Computed values

formula; symmetry; system; method; remark; result
orthorhombic BiSbSe3; Pnma; interstitial H, in the growth that favours it most; r2SCAN+rVV10 with HSE06 band edges; -; "formation energy with Fermi level at valence band top (charge +1) 0.28 eV; formation energy with Fermi level at valence band top (charge -1) 2.42 eV"
AuInS (gold indium sulfide); P21/c, #14; Ba_Au center, at the chemical potential limit most favorable to the defect; r2SCAN with HSE06 band edges; further charges may be stable; "formation energy with Fermi level at valence band top (charge +1) 2.85 eV; formation energy with Fermi level at valence band top (charge 0) 4.21 eV; formation energy with Fermi level at valence band top (charge -1) 5.65 eV"
LaYTe3 (lanthanum yttrium telluride); Cmcm, #63; Pr_La center, at the chemical potential limit most favorable to the defect; r2SCAN+rVV10 with HSE06 band edges; -; formation energy with Fermi level at valence band top (charge 0) 0.06 eV
Ag2CdSnSe2S2; Fmm2; Li on Cd's site, in the growth that favours it most; r2SCAN+rVV10 with HSE06 band edges; -; "formation energy with Fermi level at valence band top (charge 0) 0.81 eV; formation energy with Fermi level at valence band top (charge -1) 0.85 eV"
HgCd2O3 (mercury cadmium oxide); R-3m, #166; O_i center, μi fixed by the host's decomposition phases; r2SCAN with HSE06 band edges; -; "formation energy with Fermi level at valence band top (charge 0) 2.33 eV; formation energy with Fermi level at valence band top (charge -1) 3.89 eV; formation energy with Fermi level at valence band top (charge -2) 5.46 eV"
AlTaO4; I41md; Ta vacancy, in the growth that favours it most; r2SCAN with HSE06 band edges; further charges may be stable; "formation energy with Fermi level at valence band top (charge +2) 7.94 eV; formation energy with Fermi level at valence band top (charge +1) 7.53 eV; formation energy with Fermi level at valence band top (charge 0) 7.84 eV; formation energy with Fermi level at valence band top (charge -1) 9.12 eV; formation energy with Fermi level at valence band top (charge -2) 10.67 eV"
dibarium silicide; Pnma, #62; Y_Ba center, Wyckoff position 4c at (0.15, 0.25, 0.58), growth conditions giving the defect its lowest formation energy; r2SCAN with HSE06 band edges; further charges may be stable; "formation energy with Fermi level at valence band top (charge +1) -0.16 eV; formation energy with Fermi level at valence band top (charge 0) 0.14 eV"
BaGa2Se4 (barium gallium selenide); Cccm, #66; K_Ba center, at the chemical potential limit most favorable to the defect; r2SCAN+rVV10 with HSE06 band edges; further charges may be stable; "formation energy with Fermi level at valence band top (charge +1) 1.22 eV; formation energy with Fermi level at valence band top (charge 0) 0.97 eV; formation energy with Fermi level at valence band top (charge -1) 1.31 eV"
cadmium(II) sulfide; P63mc, #186; Cl_S center, Wyckoff site 2a, (x, y, z) = (0, 0, 0.13), atomic chemical potentials minimizing the defect formation energy; r2SCAN+rVV10 with HSE06 band edges; -; "formation energy with Fermi level at valence band top (charge +1) -1.26 eV; formation energy with Fermi level at valence band top (charge 0) 0.88 eV"
AgAs3Rb2Se6; P21/c, #14; v_Rb center, Wyck. 4e, frac. coords 0.08 0.11 0.23, defect's lowest-energy growth limit; r2SCAN+rVV10 with HSE06 band edges; -; "formation energy with Fermi level at valence band top (charge 0) 1.28 eV; formation energy with Fermi level at valence band top (charge -1) 1.45 eV"
AlCdSbTe; R3m, #160; C_Sb center, at the chemical potential limit most favorable to the defect; r2SCAN+rVV10 with HSE06 band edges; -; "formation energy with Fermi level at valence band top (charge 0) 3.17 eV; formation energy with Fermi level at valence band top (charge -1) 3.21 eV"
alpha-lead(IV) oxide; Pbcn, #60; Li_i center, μi fixed by the host's decomposition phases; r2SCAN with HSE06 band edges; "further charges may be stable; Its formation energy is below zero at every Fermi level, so either the crystal takes up this defect in bulk, or a competing phase that would limit it isn't listed"; formation energy with Fermi level at valence band top (charge +1) -1.86 eV
strontium gallate; P21/c, #14; H_i center, at the chemical potential limit most favorable to the defect; r2SCAN with HSE06 band edges; -; "formation energy with Fermi level at valence band top (charge +1) -2.26 eV; formation energy with Fermi level at valence band top (charge -1) 5.87 eV"
clinoenstatite (magnesium metasilicate); -; v_Si center, Wyck. 4e, frac. coords 0.46 0.16 0.25, defect's lowest-energy growth limit; r2SCAN with HSE06 band edges; further charges may be stable; "formation energy with Fermi level at valence band top (charge +2) 3.80 eV; formation energy with Fermi level at valence band top (charge +1) 4.38 eV; formation energy with Fermi level at valence band top (charge 0) 6.14 eV; formation energy with Fermi level at valence band top (charge -1) 9.38 eV; formation energy with Fermi level at valence band top (charge -3) 14.98 eV; formation energy with Fermi level at valence band top (charge -4) 18.98 eV"
copper(I) tetrabromoaluminate; P-42c, #112; Be_Al center, μi fixed by the host's decomposition phases; r2SCAN+rVV10 with HSE06 band edges; further charges may be stable; formation energy with Fermi level at valence band top (charge -1) 1.96 eV
Zr2N2Se; P63/mmc; N on Se's site, in the growth that favours it most; r2SCAN with HSE06 band edges; -; "formation energy with Fermi level at valence band top (charge 0) 2.93 eV; formation energy with Fermi level at valence band top (charge -1) 2.94 eV"
WS2; P-6m2; Fe on W's site, site 2h at 1/3 2/3 0.32, in the growth that favours it most; r2SCAN+rVV10 with HSE06 band edges; further charges may be stable; "formation energy with Fermi level at valence band top (charge +2) 2.08 eV; formation energy with Fermi level at valence band top (charge +1) 2.04 eV; formation energy with Fermi level at valence band top (charge 0) 2.36 eV; formation energy with Fermi level at valence band top (charge -1) 2.99 eV; formation energy with Fermi level at valence band top (charge -2) 4.88 eV"
Ca5Ga2As6 (calcium gallium arsenide); Pbam, #55; C_As center, 4g (0.16, 0.82, 0), in the defect's most favourable growth limit; r2SCAN with HSE06 band edges; further charges may be stable; formation energy with Fermi level at valence band top (charge -1) 3.53 eV
GeSc2Se4; Fd-3m, #227; N_Se center, at the chemical potential limit most favorable to the defect; r2SCAN+rVV10 with HSE06 band edges; -; "formation energy with Fermi level at valence band top (charge 0) 1.78 eV; formation energy with Fermi level at valence band top (charge -1) 1.80 eV"
scheelite-type zirconium orthosilicate; -; v_O center, at the chemical potential limit most favorable to the defect; r2SCAN with HSE06 band edges; -; "formation energy with Fermi level at valence band top (charge +2) -5.92 eV; formation energy with Fermi level at valence band top (charge +1) -1.88 eV; formation energy with Fermi level at valence band top (charge 0) 1.61 eV; formation energy with Fermi level at valence band top (charge -1) 6.89 eV; formation energy with Fermi level at valence band top (charge -2) 12.86 eV"
B2S4Sr; P21/c, #14; Be_B center, Wyck. 4e, frac. coords 0.47 0.58 0.57, defect's lowest-energy growth limit; r2SCAN with HSE06 band edges; further charges may be stable; "formation energy with Fermi level at valence band top (charge +1) 1.15 eV; formation energy with Fermi level at valence band top (charge 0) 1.04 eV; formation energy with Fermi level at valence band top (charge -1) 1.73 eV"
CuHg2AlTe4 (copper mercury aluminum telluride); Pmn21, #31; v_Te center, Wyckoff site 2a, (x, y, z) = (0, 0.14, 0.65), atomic chemical potentials minimizing the defect formation energy; r2SCAN+rVV10 with HSE06 band edges; -; "formation energy with Fermi level at valence band top (charge +2) 1.58 eV; formation energy with Fermi level at valence band top (charge 0) 1.34 eV; formation energy with Fermi level at valence band top (charge -1) 2.29 eV; formation energy with Fermi level at valence band top (charge -2) 2.68 eV"
Ba5N6Si2; P212121, #19; Si_N center, Wyckoff position 4a at (0.14, 0.56, 0.56), chemical potentials set by the host's decomposition phases; r2SCAN with HSE06 band edges; further charges may be stable; "formation energy with Fermi level at valence band top (charge +2) 3.62 eV; formation energy with Fermi level at valence band top (charge +1) 4.73 eV; formation energy with Fermi level at valence band top (charge 0) 6.28 eV; formation energy with Fermi level at valence band top (charge -1) 7.77 eV"
Ca2Ge; Pnma; La on Ca's site, site 4c at 0.02 0.25 0.18, in the growth that favours it most; r2SCAN with HSE06 band edges; -; "formation energy with Fermi level at valence band top (charge +1) -0.29 eV; formation energy with Fermi level at valence band top (charge 0) 0.44 eV"
Ag2CdSe3SiTe; Cm, #8; Tm_Cd center, at the chemical potential limit most favorable to the defect; r2SCAN+rVV10 with HSE06 band edges; -; "formation energy with Fermi level at valence band top (charge +1) 0.81 eV; formation energy with Fermi level at valence band top (charge 0) 2.00 eV"
K2Zn(H2P2O7)2·2H2O; P-1, #2; Cl_O center, Wyckoff 2i, x = 0.05, y = 0.21, z = 0.77, growth conditions giving the defect its lowest formation energy; r2SCAN with HSE06 band edges; -; "formation energy with Fermi level at valence band top (charge +1) -2.06 eV; formation energy with Fermi level at valence band top (charge -1) 6.21 eV"
scandium tantalate; Pnc2, #30; N_O center, Wyckoff position 4c at (0.34, 0.74, 0.56), growth conditions giving the defect its lowest formation energy; r2SCAN with HSE06 band edges; further charges may be stable; "formation energy with Fermi level at valence band top (charge +3) -2.22 eV; formation energy with Fermi level at valence band top (charge +2) -1.04 eV; formation energy with Fermi level at valence band top (charge +1) 1.13 eV; formation energy with Fermi level at valence band top (charge 0) 2.46 eV; formation energy with Fermi level at valence band top (charge -1) 4.26 eV"
Cs2LiScCl6; R-3m; Li on Sc's site, site 3a at 0 0 0, in the growth that favours it most; r2SCAN+rVV10 with HSE06 band edges; further charges may be stable; "formation energy with Fermi level at valence band top (charge 0) 3.11 eV; formation energy with Fermi level at valence band top (charge -1) 3.65 eV; formation energy with Fermi level at valence band top (charge -2) 6.01 eV"
HgBeSe2; Pna21; Be vacancy, in the growth that favours it most; r2SCAN with HSE06 band edges; -; "formation energy with Fermi level at valence band top (charge +4) 0.91 eV; formation energy with Fermi level at valence band top (charge +3) 0.73 eV; formation energy with Fermi level at valence band top (charge +2) 0.60 eV; formation energy with Fermi level at valence band top (charge +1) 1.32 eV; formation energy with Fermi level at valence band top (charge 0) 1.41 eV; formation energy with Fermi level at valence band top (charge -1) 1.90 eV"
BaCaMgSbP; Cmc21; Sb vacancy, in the growth that favours it most; r2SCAN+rVV10 with HSE06 band edges; further charges may be stable; "formation energy with Fermi level at valence band top (charge +2) -0.24 eV; formation energy with Fermi level at valence band top (charge +1) 0.21 eV; formation energy with Fermi level at valence band top (charge 0) 1.49 eV"
Cu4Zr7S16 (copper zirconium sulfide); R3m, #160; Al_Zr center, Wyckoff site 3a, (x, y, z) = (0, 0, 0.81), atomic chemical potentials minimizing the defect formation energy; r2SCAN with HSE06 band edges; further charges may be stable; "formation energy with Fermi level at valence band top (charge +1) 1.46 eV; formation energy with Fermi level at valence band top (charge -1) 1.59 eV"
magnesia; -; F_O center, at the chemical potential limit most favorable to the defect; r2SCAN with HSE06 band edges; further charges may be stable; formation energy with Fermi level at valence band top (charge +1) -3.77 eV